We ran r²SCAN+U on Fe2VP3O12 (C2/c, monoclinic) and found that its average Fe Bader charge is 2.04 e, its average V Bader charge is 2.08 e, its average P Bader charge is 3.90 e and its average O Bader charge is -1.49 e. We ran r²SCAN on Sn4Cu3NiLa2 (P-4m2, tetragonal) and found that its average La Bader charge is 1.52 e, its average Ni Bader charge is -0.53 e, its average Cu Bader charge is -0.45 e and its average Sn Bader charge is -0.29 e. When Pt3OsCe2Si4 (P-4m2, tetragonal) is calculated with r²SCAN, the average Ce Bader charge is 1.62 e, the average Os Bader charge is -1.15 e, the average Pt Bader charge is -1.83 e and the average Si Bader charge is 0.85 e. When SnNb4Ta3 (P4/mmm, tetragonal) is calculated with r²SCAN, the average Ta Bader charge is -0.04 e, the average Nb Bader charge is 0.23 e and the average Sn Bader charge is -0.82 e. We ran r²SCAN+U on FeMgNaF6 (P321, trigonal) and found that its average Na Bader charge is 0.91 e, its average Mg Bader charge is 1.80 e, its average Fe Bader charge is 2.14 e and its average F Bader charge is -0.81 e. We ran r²SCAN on Al8Sr (I4/mmm, tetragonal) and found that its average Sr Bader charge is 1.12 e and its average Al Bader charge is -0.14 e. We ran r²SCAN on TiFe2Zn (P4/mmm) and found that its average Ti Bader charge is 1.26 e, its average Fe Bader charge is -0.42 e and its average Zn Bader charge is -0.42 e. When AmKO3 (Pm-3m, cubic) is calculated with r²SCAN, the average K Bader charge is 0.85 e, the average Am Bader charge is 2.47 e and the average O Bader charge is -1.11 e. We ran r²SCAN on CoSbS (cobalt sulfoantimonide) (Pca2_1, orthorhombic) and found that its average Co Bader charge is 0.25 e, its average Sb Bader charge is 0.48 e and its average S Bader charge is -0.73 e. We ran r²SCAN on Sc4TiAl (Cmmm) and found that its average Sc Bader charge is 0.73 e, its average Ti Bader charge is -0.76 e and its average Al Bader charge is -2.16 e. When PdCo2K2Se4 (Fmmm, orthorhombic) is calculated with r²SCAN, the average K Bader charge is 0.82 e, the average Co Bader charge is 0.49 e, the average Pd Bader charge is -0.02 e and the average Se Bader charge is -0.65 e. We ran r²SCAN on MgBa4 (Cmme, orthorhombic) and found that its average Ba Bader charge is 0.37 e and its average Mg Bader charge is -1.49 e. We ran r²SCAN+U on cubic caesium manganese fluoride and found that its average Cs Bader charge is 0.91 e, its average Mn Bader charge is 1.65 e and its average F Bader charge is -0.85 e. When K3Li3MgBr8 (R-3m) is calculated with r²SCAN+rVV10, the average K Bader charge is 0.83 e, the average Li Bader charge is 0.92 e, the average Mg Bader charge is 1.72 e and the average Br Bader charge is -0.87 e. We ran r²SCAN on Al3Au4CuY2 (P-4m2, tetragonal) and found that its average Y Bader charge is 1.80 e, its average Cu Bader charge is -0.03 e, its average Au Bader charge is -2.16 e and its average Al Bader charge is 1.69 e. When PtIr2La6N (P2_1/c, monoclinic) is calculated with r²SCAN, the average La Bader charge is 1.31 e, the average Ir Bader charge is -2.18 e, the average Pt Bader charge is -1.71 e and the average N Bader charge is -1.81 e. When Sc3MnTl3S8 (R-3m, rhombohedral) is calculated with r²SCAN, the average Tl Bader charge is 0.65 e, the average Mn Bader charge is 1.38 e, the average Sc Bader charge is 1.87 e and the average S Bader charge is -1.12 e. We ran r²SCAN+rVV10 on C19H15NOS2 (P21) and found that its average C Bader charge is 0.05 e, its average H Bader charge is 0.10 e, its average O Bader charge is -1.27 e, its average N Bader charge is -1.35 e and its average S Bader charge is 0.13 e. When Ca2HfWO6 (P21/c) is calculated with r²SCAN+U, the average Ca Bader charge is 1.60 e, the average Hf Bader charge is 2.66 e, the average W Bader charge is 2.49 e and the average O Bader charge is -1.39 e. When ordered Rb0.5Li0.5BH4 (Cmc2_1, orthorhombic) is calculated with r²SCAN, the average Rb Bader charge is 0.87 e, the average Li Bader charge is 0.91 e, the average B Bader charge is 1.78 e and the average H Bader charge is -0.67 e. When AuNi4Lu (F-43m, cubic) is calculated with r²SCAN, the average Lu Bader charge is 1.66 e, the average Ni Bader charge is -0.24 e and the average Au Bader charge is -0.72 e. We ran r²SCAN on Y3Sn2 (P4/mbm) and found that its average Y Bader charge is 1.32 e and its average Sn Bader charge is -1.97 e. When Ag2PtSc (I4/mmm, tetragonal) is calculated with r²SCAN, the average Sc Bader charge is 1.66 e, the average Pt Bader charge is -1.18 e and the average Ag Bader charge is -0.24 e. We ran r²SCAN on AlMnTa6 (Pm-3, cubic) and found that its average Ta Bader charge is 0.07 e, its average Mn Bader charge is -0.50 e and its average Al Bader charge is 0.05 e. When PdO2 (palladium(IV) oxide) (R-3m, rhombohedral) is calculated with r²SCAN+rVV10, the average Pd Bader charge is 1.49 e and the average O Bader charge is -0.75 e. We ran r²SCAN on Mg2SrSi (P4/nmm, tetragonal) and found that its average Sr Bader charge is 1.29 e, its average Mg Bader charge is 0.80 e and its average Si Bader charge is -2.89 e. We ran r²SCAN on Y6As3PSe2 (C2/m, monoclinic) and found that its average Y Bader charge is 1.80 e, its average As Bader charge is -1.92 e, its average P Bader charge is -2.00 e and its average Se Bader charge is -1.52 e. We ran r²SCAN+U on MnHf4P6O24 (R-3, rhombohedral) and found that its average Mn Bader charge is 1.63 e, its average Hf Bader charge is 2.85 e, its average P Bader charge is 3.92 e and its average O Bader charge is -1.52 e. When Al9Co2 (P2_1/c, monoclinic) is calculated with r²SCAN, the average Co Bader charge is -5.07 e and the average Al Bader charge is 1.13 e. When Al3Pd2RhHf3 (P-62m, hexagonal) is calculated with r²SCAN, the average Hf Bader charge is 1.65 e, the average Rh Bader charge is -3.45 e, the average Pd Bader charge is -2.60 e and the average Al Bader charge is 1.24 e. When Au3FeTi8 (P4/mmm, tetragonal) is calculated with r²SCAN, the average Ti Bader charge is 0.76 e, the average Fe Bader charge is -1.53 e and the average Au Bader charge is -1.31 e. When ordered K1.5Na0.5HfO3 (C2/m, monoclinic) is calculated with r²SCAN, the average K Bader charge is 0.82 e, the average Na Bader charge is 0.86 e, the average Hf Bader charge is 2.65 e and the average O Bader charge is -1.43 e.